compound; space group; theory; remark; result
AlScN2; P4/mmm; LDA; -; "unit cell volume 38.71 Å³; number of formula units Z 1"
TiLaNO2; I2_12_12_1; MACE-MPA-0 (machine-learned potential); -; "volume of the unit cell 250.6 Å³; number of atoms in the cell 20"
Bi2Ti2Sr2OF2; I4/mmm; r2SCAN+rVV10; -; "unit cell volume (18 atoms) 359.9 Å³; volume per atom 20.00 Å³"
AgY2Cd; P4/mmm; optB86b-vdW; -; "conventional cell volume 97.48 Å³; number of atoms in the cell 4; volume per atom 24.37 Å³"
WRb4O5; C2; r²SCAN; -; "unit cell volume 409.2 Å³; number of formula units Z 2"
Ca2N; R-3m; rev-vdW-DF2; -; "volume of the conventional unit cell (hexagonal axes) 209.8 Å³; number of atoms in the cell 9; volume per atom 23.31 Å³"
spinel Cr2HgS4; -; PBE+D3; D3 may have made this false; "unit cell volume 1063 Å³; number of atoms in the cell 56"
Bi2Sr2Se7; Imma; r²SCAN; -; "cell volume 1355 Å³; number of atoms in the cell 44; volume per atom 30.80 Å³"
LaPt2Ag3; P6/mmm; HSE03+SOC; -; "unit-cell volume (Z = 1) 120.3 Å³; volume per atom 20.05 Å³"
VSe; Cmcm; WC; -; "unit cell volume 138.7 Å³; number of formula units Z 4; volume per atom 17.33 Å³"
Pt3Pd2; C2/m; EAM (force field); -; cell volume V (10 atoms) 147.9 Å³
HfCuSi2; P4/nmm; HSE; -; unit cell volume (Z = 2) 121.2 Å³
cubic CoSe2; -; GGA-PBE; -; "cell volume 197.5 Å³; number of atoms in the cell 12"
GeSc2Te4; R-3m; rev-vdW-DF2; -; unit cell volume (hexagonal axes, 21 atoms) 630.3 Å³
ZrOSe; F-43m; r²SCAN; -; "volume of the unit cell 212.5 Å³; number of atoms in the cell 12"
Pt4PdSi; I4/mcm; r²SCAN; -; "unit cell volume 709.9 Å³; number of formula units Z 8"
TiFe2Pt3; Pmmm; r²SCAN; -; "cell volume 86.04 Å³; number of atoms in the cell 6; volume per atom 14.34 Å³"
CaAs2O6; P-31m; r²SCAN; -; "cell volume V (9 atoms) 103.4 Å³; volume per atom 11.49 Å³"
Zn2Sr; Imma; r²SCAN; -; "volume of the conventional unit cell (Z = 4) 279.8 Å³; volume per atom 23.32 Å³"
ThAgNTe; P4/nmm; r²SCAN; -; "volume of the conventional unit cell 177.4 Å³; number of atoms in the cell 8"
Ni3C; R-3c; SevenNet-l3i5 (machine-learned potential); -; "unit cell volume (hexagonal axes) 236.1 Å³; number of atoms in the cell 24"
TaBiBa2O6; P4/mmm; MACE-MPA-0 (machine-learned potential); -; cell volume (Z = 1) 163.6 Å³
BiInKCs; R3m; r²SCAN; -; volume of the conventional unit cell (hexagonal axes, 12 atoms) 528.7 Å³
ordered ZnS0.25Te0.75; Pmm2; Stillinger-Weber (force field); -; "cell volume 209.1 Å³; number of atoms in the cell 8"